r2SCAN+U gives Ca1 Ni1 O8 P2 Sr1 [P-1] an abs(C_Q) for Ca of 2.49 MHz, a highest-frequency Ca NQR line of 0.527 MHz, an EFG V_zz (Ni) of 7.58 ×10²¹ V/m², an asymmetry parameter η of the Ni EFG tensor of 0.18, an abs(C_Q) for Ni of 29.7 MHz and a highest-frequency Ni NQR line of 14.9 MHz.